Simulation summary

tetragonal YIrGa5 (P4/mmm) by r²SCAN -> bulk modulus 101 GPa
C13H14Cl2N2Pb (P21/m) by r2SCAN+rVV10 -> bulk modulus 15 GPa